Simulation summary

formula	symmetry	method	calculated band gap [eV]
O1 Os1 P1 Y1	P4/nmm	HSE06	0.00